DFT results

PaCo2Ni [#123] by r2SCAN meta-GGA → magnetisation 0.14 T, spin polarisation at Fermi level -83 %
SrAu2Te2 [I4/mmm] by DFT-LDA (remark: without LO-TO splitting) → top optical phonon 137 cm⁻¹
YWN2 [Pnma], (100) surface, ending in N over N by r2SCAN meta-GGA → tensile surface stress averaged over directions -2.7 N/m
MgTaRhIr [#216] by r2SCAN meta-GGA → states at the Fermi level per eV per atom of its element (Ta 5d) 0.74, states at the Fermi level per eV per atom of its element (Rh 4d) 1.08, states at the Fermi level per eV per atom of its element (Ir 5d) 0.60